Li$_2$CdGe (lithium cadmium germanide) (space group Pmmn) by DFT-r2SCAN -> cell volume V 133.8 Å³, number of atoms in the cell 8, volume per atom 16.72 Å³
La$_3$ScMg intermetallic (space group C2/m) by DFT-r2SCAN -> unit cell volume 635.0 Å³, number of formula units Z 4, volume per atom 31.75 Å³
pyrite-type tin(IV) oxide by SCAN -> volume of the unit cell (12 atoms) 132.9 Å³, volume per atom 11.08 Å³
Sr$_4$PtO$_6$ (strontium platinum oxide) (space group R$\bar{3}$c) by DFT-r2SCAN -> cell volume (hexagonal axes) 980.8 Å³, number of formula units Z 6, volume per atom 14.86 Å³